Simulation summary

Crystal  Symmetry  Functional  Result
BaRh  No. 166  r²SCAN+rVV10  real part of the dielectric constant at a wavelength of 633 nm 1.9; imaginary permittivity ε″ at 633 nm 12
Zr₄Co₇Ga₆  No. 229  r²SCAN  electric field gradient V_zz at Zr 10.6 ×10²¹ V/m²; asymmetry parameter of the electric field gradient at Zr 0.15; magnitude of the Zr quadrupole coupling constant 45.1 MHz; Zr NQR frequency ν_NQR (highest line) 13.5 MHz; electric field gradient V_zz at Ga 3.60 ×10²¹ V/m²; asymmetry parameter of the electric field gradient at Ga 0.04